{"formula": "sodium lithium rhodium oxide NaLiRhO₃", "sg": "C2/m, No. 12", "xc": "DFT-HSE06", "max. abs. magnetic moment per Rh atom (within atomic spheres) [μ_B]": 0.59, "max. abs. magnetic moment per O atom (within atomic spheres) [μ_B]": 0.12}
{"formula": "copper gold indium telluride CuAu₂InTe₄", "sg": "I4̄2m, No. 121", "xc": "r2SCAN+rVV10", "minimum Cu–Te interatomic distance [Å]": 2.53, "minimum Au–Te interatomic distance [Å]": 2.69, "minimum In–Te interatomic distance [Å]": 2.81}
{"formula": "Y-Mn-Pt compound YMnPt₆", "sg": "P4/mmm, No. 123", "xc": "DFT-r2SCAN", "bare Drude plasma energy [eV]": 4.81, "minimum principal-axis bare plasma energy ħω_p,min [eV]": 4.29, "lowest plasmon energy [eV]": 22.26, "solar absorptivity of the opaque material [%]": 39, "fraction of daylight transmitted by a 10-nm-thick film [%]": 16, "hyperbolic bandwidth [eV]": 0.00}
{"formula": "Zr-In compound ZrIn₂", "sg": "I4₁/amd, No. 141", "xc": "DFT-r2SCAN", "√⟨u_c²⟩ of Zr at 298 K [Å]": 0.075, "square root of the mean-square displacement (MSD) of Zr along an axis normal to c at 298 K [Å]": 0.078, "√⟨u_c²⟩ of In at 298 K [Å]": 0.087, "square root of the mean-square displacement (MSD) of In along an axis normal to c at 298 K [Å]": 0.084}
{"formula": "thallium chromium plutonium oxide TlCrPuO₆", "sg": "P3̄1c, No. 163", "xc": "DFT-r2SCAN", "saturation magnetization [T]": 0.51}
{"formula": "BCsNa₂O₃", "sg": "Pmmn, No. 59", "xc": "DFT-r2SCAN", "electron Fröhlich coupling constant": 2.66, "polaron binding energy for electrons [meV]": 128, "m*_pol (electron) [m₀]": 0.74, "Fröhlich electron-phonon coupling parameter for holes": 8.33, "⟨ħω_LO⟩ [meV]": 46}
{"formula": "Pd3Ag4", "sg": "Immm", "case": "(010) surface, 9.9 Å film", "xc": "DFT-HSE06", "remark": "doubtful: it includes the strain energy of another functional's geometry", "E_surf [J/m2]": 1.2}
{"formula": "strontium calcium vanadium fluoride SrCaVF₆", "sg": "P3̄1c, No. 163", "case": "T/K = 300", "xc": "r2SCAN+U", "a-axis phonon thermal conductivity κ_ph [W/m·K]": 2.8, "b-direction phonon thermal conductivity k_ph [W/m·K]": 2.8, "LTC along the c-axis [W/m·K]": 2.8}
{"formula": "cesium uranium bromide Cs₄UBr₇", "sg": "C2/m, No. 12", "xc": "r2SCAN+U", "saturation magnetization [T]": 0.063}
{"formula": "V-Mn-Ru-Al compound VMnRuAl", "sg": "F4̄3m, No. 216", "xc": "DFT-r2SCAN", "atomic volume [Å³ per atom]": 13}
{"formula": "Ca-Ag-Zn-Al compound Ca₂Ag₄Zn₃Al", "sg": "C222, No. 21", "case": "lithium-on-zinc substitution (8-fold site), substituted fraction x = 1/9", "xc": "DFT-PBEsol", "substitution energy [eV]": 0.0}
{"formula": "CsCl-type nickel(II) oxide", "xc": "SCAN+rVV10", "remark": "not the ground state", "net magnetic moment μ [Bohr magnetons per atom]": 1.0}
{"formula": "MoCS", "sg": "Cmc21", "xc": "DFT (LDA)", "remark": "doubtful: it includes the strain energy of another functional's geometry", "E_f [eV per atom]": 0.2}
{"formula": "YNiSn3", "sg": "I4mm", "case": "119Sn Mössbauer spectrum", "xc": "DFT-r2SCAN", "average isomer shift relative to CaSnO₃ or SnO₂ [mm/s]": 2.14}
{"formula": "zinc chromium vanadium oxide ZnCr₂VO₆", "sg": "P1, No. 1", "xc": "r2SCAN+U", "magnetic Curie temperature [K]": 47, "mean-field ordering temperature [K]": 97, "Weiss constant θ [K]": 72, "magnon bandwidth [meV]": 65, "spin wave stiffness D [meV Å²]": 21, "exchange stiffness constant A_ex [pJ/m]": 0.60}
{"formula": "Ba-Sr-Zn compound BaSr₃Zn₄", "sg": "P4/mmm, No. 123", "xc": "DFT-r2SCAN", "bulk modulus B [GPa]": 26}
{"formula": "Rb2ZnSe2", "sg": "Ibam", "xc": "r2SCAN+rVV10 shifted to the HSE06 gap", "real part of the refractive index for E ∥ a at 589 nm": 2.11, "n (E ∥ b, λ = 589 nm)": 2.12, "refractive index at 589 nm for light polarized along c": 2.20}
{"formula": "zinc-blende GeSi", "case": "phosphorus-on-germanium substitution", "xc": "r2SCAN with HSE06 band edges", "remark": "further charges may be stable", "no. of unpaired e⁻ (charge +1)": 0.00, "no. of unpaired e⁻ (charge 0)": 1}
{"formula": "Ni14PtGe", "sg": "Amm2", "xc": "r2SCAN + SOC", "spin-only saturation magnetization μ₀M_s [T]": 0.64}
{"formula": "scandium tantalum boride ScTa₂B₆", "sg": "P6/mmm, No. 191", "xc": "DFT-r2SCAN", "PDOS(E_F) of scandium 3d orbitals per eV per atom of Sc": 0.27, "PDOS(E_F) of tantalum 5d orbitals per eV per atom of Ta": 0.50, "PDOS(E_F) of boron 2p orbitals per eV per atom of B": 0.072}
{"formula": "rubidium magnesium protactinium sulfide Rb₃MgPa₃S₈", "sg": "R3̄m, No. 166", "xc": "r2SCAN+rVV10", "average net Bader charge per Rb atom [e]": 0.81, "average net Bader charge per Mg atom [e]": 1.71, "average net Bader charge per Pa atom [e]": 2.15, "average net Bader charge per S atom [e]": -1.33}
{"formula": "Sr-Mg-Al compound SrMg₉Al₂", "sg": "I4₁/amd, No. 141", "xc": "DFT-r2SCAN", "imaginary dielectric function ε_2 (interband only) at 3 eV": 5.6, "imaginary dielectric function ε_2 (interband only) at 5 eV": 1.3}
{"formula": "calcium mercury chloride CaHg₂Cl₆", "sg": "P1̄, No. 2", "xc": "r2SCAN+rVV10", "electron m* at 29° relative to [11̄0] [m₀]": 0.45, "electron effective mass at 18° from the c axis [m₀]": 0.70, "electron m* at 24° relative to [110] [m₀]": 0.78}
{"formula": "C₉H₁₁Cl₃N₂O₃", "sg": "P1̄, No. 2", "xc": "DFT-HSE06", "calculated bandgap energy [eV]": 4.8}
{"formula": "4H-BaCrO₃", "sg": "P6₃/mmc, No. 194", "xc": "DFT-r2SCAN", "site-averaged Cr spin moment (incl. induced contributions) [μ_B]": 1.99}
{"formula": "sodium gallate", "sg": "Pna2₁, No. 33", "case": "manganese-on-gallium substitution", "xc": "r2SCAN with HSE06 band edges", "no. of unpaired e⁻ (charge +2)": 2, "no. of unpaired e⁻ (charge +1)": 3, "no. of unpaired e⁻ (charge 0)": 4, "no. of unpaired e⁻ (charge -1)": 5}
{"formula": "barium iron sulfide Ba₆Fe₂₅S₂₇", "sg": "P4̄m2, No. 115", "xc": "r2SCAN shifted to the HSE06 gap", "long-wavelength refractive index": 3.30, "ε_∞": 10.9, "real part of the complex refractive index at 589 nm": 2.88, "long-wavelength birefringence": 0.063, "optical birefringence at 589 nm": 0.915, "photon energy hν at the 1 per micron onset of direct absorption [eV]": 1.04}
{"formula": "V-Mn-Fe compound V₄MnFe₃", "sg": "P4/mmm, No. 123", "case": "(112) surface", "xc": "DFT-r2SCAN", "WF [eV]": 3.9}
{"formula": "NaSmSe2", "sg": "R-3m", "case": "Fe on Sm's site, in the growth that favours it most", "xc": "r2SCAN+rVV10 with HSE06 band edges", "formation energy E_f of the defect with charge +2 for a Fermi level at the top of the valence band [eV]": 0.74, "formation energy E_f of the defect with charge +1 for a Fermi level at the top of the valence band [eV]": 0.73, "formation energy E_f of the defect with charge 0 for a Fermi level at the top of the valence band [eV]": 0.97, "formation energy E_f of the defect with charge -1 for a Fermi level at the top of the valence band [eV]": 2.34, "formation energy E_f of the defect with charge -2 for a Fermi level at the top of the valence band [eV]": 4.96}
{"formula": "cesium silver platinum fluoride CsAgPtF₆", "sg": "P312, No. 149", "xc": "DFT-r2SCAN", "main component V_zz of the EFG tensor at Cs [×10²¹ V/m²]": -5.36, "(V_xx − V_yy)/V_zz at the Cs site": 0.00, "magnitude of C_Q(Cs) [MHz]": 0.445, "highest Cs NQR frequency [MHz]": 0.095, "main component V_zz of the EFG tensor at Ag [×10²¹ V/m²]": 6.01, "(V_xx − V_yy)/V_zz at the Ag site": 0.00}
{"formula": "GeS2", "sg": "I-42d", "case": "+3% biaxial strain in the (001) plane", "xc": "DFT-r2SCAN", "E(ε) − E(0) [meV per atom]": 2.500, "average of the two in-plane principal stresses (tension taken as positive) [GPa]": 0.563}
{"formula": "gold molybdenum sulfide Au₂MoS₄", "sg": "P1̄, No. 2", "xc": "r2SCAN+rVV10", "atomic volume [Å³ per atom]": 21}